lanthanum tungsten oxide (La₆WO₁₂) in R3̄, no. 148 was studied in HSE06 hybrid DFT, where its total magnetic moment per formula unit equals 0.00 μB.
sodium molybdenum fluoride (Na₃MoF₆) in Fm3̄m, no. 225 was studied in r²SCAN+U (remark: the magnetic order is undecided), where its total magnetic moment per formula unit equals 3.0 μB.
Within r2SCAN meta-GGA, LaFeAl in C2/m is found to have a total magnetic moment per formula unit of 0.00 μB.
praseodymium zirconium chloride (PrZrCl₇) in C2/m, no. 12 was studied in r²SCAN+rVV10 (remark: 4f moments left out), where its total magnetic moment per formula unit equals 0.00 μB.
Within DFT (PBEsol), VCrTi₂Ta₂C₆ in C2, no. 5 (remark: doubtful: it relaxed to a cell whose proportions differ from the given one's by over 8%; another spin order may be lower) is found to have a total magnetic moment per formula unit of 0.85 μB.
Within r2SCAN meta-GGA, Y2Ge3 in Immm is found to have a total magnetic moment per formula unit of 0.00 μB.
Within r²SCAN+U, Sr2NiIrO6 in P21/c is found to have a total magnetic moment per formula unit of 0.00 μB.
bismuth indium iridium oxide (BiIn₂IrO₈) in Cmmm, no. 65 was studied in r2SCAN meta-GGA, where its total magnetic moment per formula unit equals 0.00 μB.
Sr₃CoON₂ in P4/mmm, no. 123 was studied in r2SCAN meta-GGA, where its total magnetic moment per formula unit equals 0.00 μB.
Within r2SCAN meta-GGA, barringerite (diiron phosphide) is found to have a total magnetic moment per formula unit of 3.13 μB.
Within r2SCAN meta-GGA, silver gold oxide (Ag₃AuO₂) in R3̄m, no. 166 is found to have a total magnetic moment per formula unit of 0.00 μB.
Within HISS, BaSrMn₂Sn₂Sb₂ in Amm2, no. 38 (remark: another spin order may be lower) is found to have a total magnetic moment per formula unit of 9.13 μB.